AgP15 (P-1), P vacancy, site 2i at 0.37 0.55 0.63 by DFT-HSE06 (remark: further charges may be stable) -> (+/-) charge transition level above the VBM 1.11 eV, (+/-) charge transition level below the CBM 0.54 eV
Sc4PS2 (Cmcm) by DFT-r2SCAN -> shear modulus G 50 GPa, Young modulus 129 GPa
orthorhombic Li6 Sn1 Zr1 (Amm2) by DFT-r2SCAN -> volumetric mass density 2.639 g/cc, mean nearest-neighbour distance 2.898 angstrom, a-axis length 4.807 angstrom, b lattice parameter 5.841 angstrom, c lattice constant 11.28 angstrom, mean bond length between the Li site and its 12 nearest neighbours 3.051 angstrom
hexagonal Mn2 Pb1 (P6_3/mmc) by MACE-MPA-0 (machine-learned potential) -> E_form 0.45 eV/atom
In1 P1, (110)-plane biaxial strain: +2%, cell clamped out of plane by Vashishta (force field) -> lowest Γ-point phonon frequency excluding acoustic modes (imaginary reported as negative) 287.5 cm^-1
tetragonal Hg1 Mg1 S4 Zn2 (I-42m), zinc monovacancy, under the most favorable growth conditions for the defect by r2SCAN with HSE06 band edges (remark: further charges may be stable) -> formation energy for EF in the middle of the band gap 1.77 eV
orthorhombic Os1 Si2 (Cmce) by a learned potential, at 300 K with vibrations, on a structure that the potential relaxed and DFT didn't -> mean atomic volume at T = 300 K from a machine-learned force field with lattice vibrations 14.10 A^3/atom
Li3Tl3MgCl8 (R-3m) by r2SCAN+rVV10 -> Vzz(Li) -0.019 ×10²¹ V/m², asymmetry parameter of the electric field gradient at Li 0.91, unsigned quadrupole coupling constant (QCC) of Li 0.018 MHz, maximum lithium nuclear quadrupole resonance (NQR) frequency 0.010 MHz, Vzz(Tl) -11.5 ×10²¹ V/m², asymmetry parameter of the electric field gradient at Tl 0.07
triclinic Al2 Fe3 Si3 (P-1), phosphorus-for-silicon substitution, Wyckoff 2i, x = 0.18, y = 0.98, z = 0.89, growth conditions giving the defect its lowest formation energy by r2SCAN with HSE06 band edges -> formation energy (charge +1, Fermi level at VBM) 0.68 eV, formation energy (charge 0, Fermi level at VBM) 1.16 eV
Ca2NiAgN (P4/mmm) by DFT-r2SCAN -> Ca 3d contribution to N(EF) in states per eV per Ca atom 0.36, Ni 3d contribution to N(EF) in states per eV per Ni atom 0.41, Ag 4d contribution to N(EF) in states per eV per Ag atom 0.016, N 2p contribution to N(EF) in states per eV per N atom 0.23
rhombohedral Cs6 Pt5 (R-3) by DFT-r2SCAN -> volumetric mass density 7.76 g/cc, cohesive energy of the solid 3.11 eV/atom, N(EF) 0.608 per eV per atom
monoclinic ZnC4N2H4I2 (P2_1/m) by r2SCAN and r2SCAN+rVV10 -> static εr 4.5
orthorhombic La2 N4 Pa1 (Pbam) by DFT-HSE06 -> size of the largest magnetic moment inside any nitrogen atomic sphere 0.31 μ_B, size of the largest magnetic moment inside any protactinium atomic sphere 0.15 μ_B
Mg15Zn (P-6m2) by DFT-r2SCAN -> CIE L* 97, CIELAB a* 0.00, CIE b* 0.00, metric chroma C*ab 0.00
Bi2Se3 (C2/m), interstitial H by r2SCAN+rVV10 with HSE06 band edges -> (+/0) charge transition level above the VBM 0.84 eV, (+/0) charge transition level below the CBM 0.00 eV
triclinic C18H18BNO (P-1) by r2SCAN+rVV10 -> E_form -0.04 eV/atom
trigonal O1 Ti6 (P-31m), temp. 600 K by DFT-r2SCAN (remark: metallic, and in good metals electrons carry most of the heat; by r2SCAN, their part is 11 W/(m K) at 300 K; the lattice part leaves out scattering by electrons, so may be too high) -> lattice contribution to the thermal conductivity parallel to a 6.8 W m⁻¹ K⁻¹, b-direction phonon thermal conductivity kph 6.8 W m⁻¹ K⁻¹, κL along c 8.6 W m⁻¹ K⁻¹
BiCuS2 (Pnma), Cu vacancy by DFT-HSE06 -> (0/-) charge transition level above the VBM 0.06 eV, (0/-) charge transition level below the CBM 1.24 eV
RhGe on a Si(110) substrate by DFT-r2SCAN -> specific interfacial energy -0.0159 J/m²
KBeCl3 (C2/m) by r2SCAN+rVV10 -> shear modulus G 10.3 GPa, Young modulus 26.4 GPa, Poisson's ratio σ 0.27, volumetric mass density 2.19 g/cc, incompressibility K 18.7 GPa, Ranganathan–Ostoja-Starzewski anisotropy index 0.50
tetragonal Al2 Fe2 Ir1 Rh1 Zr2 (P-4m2) by DFT-r2SCAN -> Vzz(Zr) 1.57 ×10²¹ V/m², asymmetry parameter of the electric field gradient at Zr 0.93, unsigned quadrupole coupling constant (QCC) of Zr 6.69 MHz, maximum zirconium nuclear quadrupole resonance (NQR) frequency 1.79 MHz, Vzz(Rh) 0.36 ×10²¹ V/m², asymmetry parameter of the electric field gradient at Rh 0.00
triclinic Cr1 O6 Pu1 Sr2 (P-1) by r2SCAN+U -> electron effective mass along [1−10] 9.6 mₑ, electron effective mass along [110] 11 mₑ
tetragonal Hf4 In1 N4 (I4/m) by DFT-PBEsol -> lowest Γ-point phonon frequency excluding acoustic modes (imaginary reported as negative) 37.27 cm^-1
triclinic Cr1 Ge1 S3 Se1 Tl1 (P-1) by DFT-r2SCAN -> minimum anti-site pair energy 1.88 eV
a-AlHfO (atomic ratio Al:Hf:O = 25:12.5:62.5), rhodium-for-aluminum substitution by DFT-HSE06 (remark: this method missed its lab check; a learned potential made the glass) -> σ[ε_vert(+1→0) − E_VBM] over sites 0.38 eV, σ[ε_vert(0→+1) − E_VBM] over sites 0.21 eV, σ[ε_vert(0→-1) − E_VBM] over sites 0.47 eV, σ[ε_vert(-1→0) − E_VBM] over sites 0.35 eV, σ[ε_vert(-1→-2) − E_VBM] over sites 0.35 eV, σ[ε_vert(-2→-1) − E_VBM] over sites 0.72 eV
zircon-type HfSiO4, complex formed by a boron-for-silicon substitution and hydrogen at an interstitial site by DFT-HSE06 -> binding energy of the complex (B_Si× + H_i• → (B_Si-H_i)•, positive means attraction) 0.69 eV, binding energy of the complex (B_Si′ + H_i• → (B_Si-H_i)×, positive means attraction) 1.25 eV, binding energy of the complex (B_Si′ + H_i′ → (B_Si-H_i)′′, positive means attraction) -0.79 eV
cubic Ba2 Fe1 Pt1 Zn6 (Fm-3m), at 8 GPa by DFT-r2SCAN -> density of states N(E) averaged over approximately EF ± 0.2 eV 0.445 states/eV per atom
orthorhombic Al1 Pt2(100) surface (Pnma), Al termination above Pt by DFT-r2SCAN -> specific surface energy 1.93 J/m²
hexagonal In3 Rh9 Si2 Y3 (P-62m) by DFT-r2SCAN -> imaginary part of the dielectric constant due to interband transitions at 3 eV 11, imaginary part of the dielectric constant due to interband transitions at 5 eV 9.1
monoclinic C1 Lu2 Os2 Si2 (C2/m) by DFT-r2SCAN -> CIE L* 71, CIELAB a* 4, CIE b* -2, metric chroma C*ab 4
fcc Cu(100)/orthorhombic YGe3(010) by r2SCAN+rVV10 -> work of separation per unit area 2.60 J/m², minimum distance across the interface d_min 2.39 angstrom, work function of Cu minus that of YGe3 -0.30 eV
rhombohedral P1 Rh1 Sr2 (R3m) by r2SCAN+rVV10 -> exfoliation energy 51.4 meV Å⁻², exfoliation energy 192 meV atom⁻¹, monolayer density of states at the Fermi level 0.45 per eV per atom, monolayer work function 3.09 eV, single-layer total magnetization 0.50 μB per formula unit